DFT results

compound; space group; theory; result
C3H10NO3P; No. 4; r2SCAN+rVV10; "carbon 2p occupation number per atom 3.2; C 2p-band center vs. VBM (occupied states) -3.78 eV; hydrogen 1s occupation number per atom 0.6; H 1s-band center vs. VBM (occupied states) -5.02 eV; phosphorus 3p occupation number per atom 1.4; P 3p-band center vs. VBM (occupied states) -4.87 eV"
HfPu2Na3Se6; No. 12; r2SCAN+rVV10; "plutonium 6d occupation number per atom 2.0; plutonium 5f occupation number per atom 5.5; occupied Pu 5f band centre relative to EF -0.95 eV; hafnium 5d occupation number per atom 2.6; selenium 4p occupation number per atom 4.7; occupied Se 4p band centre relative to EF -3.79 eV"
W2CuTmO8; No. 13; r2SCAN; "thulium 5d occupation number per atom 1.1; Tm 5d-band center vs. VBM (occupied states) -5.89 eV; copper 3d occupation number per atom 9.7; Cu 3d-band center vs. VBM (occupied states) -0.81 eV; tungsten 5d occupation number per atom 3.1; W 5d-band center vs. VBM (occupied states) -6.69 eV"
Ti5Mo4In; P4/mmm; r2SCAN; "titanium 3d occupation number per atom 2.8; occupied Ti 3d band centre relative to EF -1.45 eV; molybdenum 4d occupation number per atom 5.5; occupied Mo 4d band centre relative to EF -1.70 eV; indium 5s occupation number per atom 1.1; occupied In 5s band centre relative to EF -6.09 eV"
Sn3CoLa; No. 107; r2SCAN; "lanthanum 5d occupation number per atom 2.2; occupied La 5d band centre relative to EF -2.68 eV; lanthanum 4f occupation number per atom 0.2; occupied La 4f band centre relative to EF -1.40 eV; cobalt 3d occupation number per atom 8.1; occupied Co 3d band centre relative to EF -1.61 eV"
Tl2Cs3I2Br5; No. 139; r2SCAN+rVV10; "cesium 5p occupation number per atom 6.0; occupied Cs 5p band centre relative to EF -8.18 eV; thallium 6s occupation number per atom 1.5; occupied Tl 6s band centre relative to EF -5.29 eV; thallium 6p occupation number per atom 1.3; iodine 5p occupation number per atom 5.5"
Rh5Zn4Ge; P4/mmm; r2SCAN; "germanium 4p occupation number per atom 2.7; occupied Ge 4p band centre relative to EF -5.01 eV"
LiAgPbBr4; Imma; r2SCAN+rVV10; "silver 4d occupation number per atom 9.9; Ag 4d-band center vs. VBM (occupied states) -2.05 eV; lead 6s occupation number per atom 2.0; Pb 6s-band center vs. VBM (occupied states) -6.53 eV; lead 6p occupation number per atom 1.4; bromine 4p occupation number per atom 5.5"
Al8TaHf3; No. 160; r2SCAN; "hafnium 5d occupation number per atom 3.2; occupied Hf 5d band centre relative to EF -2.27 eV; tantalum 5d occupation number per atom 4.1; occupied Ta 5d band centre relative to EF -2.18 eV; aluminum 3p occupation number per atom 2.3; occupied Al 3p band centre relative to EF -4.42 eV"
Sr2MgZn; P4/mmm; r2SCAN; "zinc 3d occupation number per atom 10; occupied Zn 3d band centre relative to EF -7.14 eV"
strontium chlorapatite (Sr5P3O12Cl); -; r2SCAN; "phosphorus 3p occupation number per atom 1.0; P 3p-band center vs. VBM (occupied states) -4.55 eV; oxygen 2p occupation number per atom 5.1; O 2p-band center vs. VBM (occupied states) -2.24 eV; chlorine 3p occupation number per atom 5.7; Cl 3p-band center vs. VBM (occupied states) -1.89 eV"
CsNpOsO6; Imma; r2SCAN; "cesium 5p occupation number per atom 5.9; Cs 5p-band center vs. VBM (occupied states) -7.88 eV; neptunium 6d occupation number per atom 1.6; Np 6d-band center vs. VBM (occupied states) -4.68 eV; neptunium 5f occupation number per atom 3.6; Np 5f-band center vs. VBM (occupied states) -2.43 eV"
sillenite Bi12SiO20; -; r2SCAN; "bismuth 6s occupation number per atom 1.7; Bi 6s-band center vs. VBM (occupied states) -8.17 eV; bismuth 6p occupation number per atom 1.4; Bi 6p-band center vs. VBM (occupied states) -3.42 eV; silicon 3p occupation number per atom 0.9; Si 3p-band center vs. VBM (occupied states) -3.78 eV"
CoCuTl2F6; No. 139; r2SCAN+U; "cobalt 3d occupation number per atom 7.1; Co 3d-band center vs. VBM (occupied states) -2.91 eV; fluorine 2p occupation number per atom 5.7; F 2p-band center vs. VBM (occupied states) -4.18 eV"
TaCoAu; Cmcm; r2SCAN; "tantalum 5d occupation number per atom 4.1; occupied Ta 5d band centre relative to EF -2.75 eV; cobalt 3d occupation number per atom 7.8; occupied Co 3d band centre relative to EF -2.50 eV; gold 5d occupation number per atom 9.6; occupied Au 5d band centre relative to EF -4.98 eV"
La3SbO3; No. 12; r2SCAN; "lanthanum 5d occupation number per atom 1.4; La 5d-band center vs. VBM (occupied states) -4.12 eV; lanthanum 4f occupation number per atom 0.2; La 4f-band center vs. VBM (occupied states) -3.40 eV; antimony 5s occupation number per atom 1.6; Sb 5s-band center vs. VBM (occupied states) -8.60 eV"
InLa3Te2; No. 71; r2SCAN+rVV10; "indium 5p occupation number per atom 2.2; occupied In 5p band centre relative to EF -0.81 eV; tellurium 5s occupation number per atom 1.6; occupied Te 5s band centre relative to EF -11.87 eV; tellurium 5p occupation number per atom 4.4; occupied Te 5p band centre relative to EF -3.60 eV"
Sr2Co2P2N; C2/m; r2SCAN; "cobalt 3d occupation number per atom 7.7; occupied Co 3d band centre relative to EF -2.72 eV; phosphorus 3p occupation number per atom 4.2; occupied P 3p band centre relative to EF -3.58 eV; nitrogen 2p occupation number per atom 4.4; occupied N 2p band centre relative to EF -4.40 eV"
AuPd4La2Si3; No. 115; r2SCAN; "lanthanum 5d occupation number per atom 2.1; occupied La 5d band centre relative to EF -2.71 eV; lanthanum 4f occupation number per atom 0.2; occupied La 4f band centre relative to EF -2.16 eV; palladium 4d occupation number per atom 9.2; occupied Pd 4d band centre relative to EF -3.69 eV"
ZnPt3O8; R-3m; r2SCAN+rVV10; "zinc 3d occupation number per atom 9.9; occupied Zn 3d band centre relative to EF -5.18 eV; platinum 5d occupation number per atom 7.5; occupied Pt 5d band centre relative to EF -4.15 eV; oxygen 2p occupation number per atom 4.8; occupied O 2p band centre relative to EF -3.85 eV"
Pt2ScLa2; No. 127; r2SCAN; "platinum 5d occupation number per atom 9.0; occupied Pt 5d band centre relative to EF -3.59 eV"
C8H9F8N4NiSb; P4/nmm; r2SCAN+rVV10; "fluorine 2p occupation number per atom 5.6; F 2p-band center vs. VBM (occupied states) -4.67 eV"
BaSi2TeO8; No. 12; r2SCAN; "tellurium 5p occupation number per atom 1.3; Te 5p-band center vs. VBM (occupied states) -7.21 eV; oxygen 2p occupation number per atom 5.1; O 2p-band center vs. VBM (occupied states) -2.84 eV"
Co6Sc12Ge; No. 204; r2SCAN; "scandium 3d occupation number per atom 1.9; occupied Sc 3d band centre relative to EF -1.53 eV; cobalt 3d occupation number per atom 8.0; occupied Co 3d band centre relative to EF -1.93 eV; germanium 4s occupation number per atom 1.5; occupied Ge 4s band centre relative to EF -8.57 eV"